Computed values

* CdBaAsF (space group P4/nmm): r2SCAN+rVV10 calculated electronic band gap 1.3 eV
* Co2LuGe2 (space group I4/mmm), uniaxial strain ∥ [001]: -1.5%: PBEsol minimum optical phonon frequency ω_min at the Γ point (imaginary modes negative) 108.5 cm-1
* Pb3SnHg4S4 (space group P3m1): r2SCAN conduction-band effective mass 0.24 m_0
* AlFeMn (space group P-3m1), NM calculation: r2SCAN calculated density 6.86 g/cm³, energy of cohesion 3.65 eV atom⁻¹, total density of states (TDOS) at EF 0.754 per eV per atom
* PdIrTa2 (space group P4/mmm): r2SCAN asymmetry parameter η of the Ta EFG tensor 0.00, main component Vzz of the EFG tensor at Pd -4.09 ×10²¹ V/m², asymmetry parameter η of the Pd EFG tensor 0.00
* amorphous Si76Y13Al11 oxide: r2SCAN with HSE06's shift (remark: a learned potential made the glass) calculated Tauc bandgap Eg 6.627 eV, refractive index n at λ = 633 nm 1.561
* Rb4ZrTiP4 (space group I222): r2SCAN conduction-band effective mass 1.58 m_0
* K2C6F (space group P-3m1): r2SCAN volume 14 Å^3/atom
* Cs2PoAt6 (space group Fm-3m): HSE06 calculated electronic band gap 1.6 eV
* ordered In0.5Ga0.5Sn (space group P4/mmm): r2SCAN interband ε2 at 3 eV 7.9, interband ε2 at 5 eV 1.4
* Li4CaB10O16(OH)4 (space group Pnc2), Si on B's site, site 2b at 0.5 0 0.97: HSE06 (+1/-1) thermodynamic transition level above the valence band edge 4.64 eV, (+1/-1) thermodynamic transition level below the conduction band edge 2.21 eV
* hexagonal Laves phase Be2W: G₀W₀@r2SCAN τe at 2 eV (G₀W₀) 16.4 fs, G₀W₀ IMFP for 2 eV electrons 10.1 nm, G₀W₀ IMFP for 5 eV electrons 1.5 nm, inelastic lifetime τ of 2 eV holes in the G0W0 approximation 11.1 fs, hole λ_inel (2 eV, G₀W₀) 3.1 nm